Computed values

PbCdSe$_{2}$ (space group P3m1, #156)
functional: PET-MAD-S 1.6 (machine-learned potential)
cell volume V: 134.9 Å³
number of formula units Z: 1